1. Sc₃LaAs₄ (#221): DFT-PBEsol cell volume (Z = 1) 178.7 Å³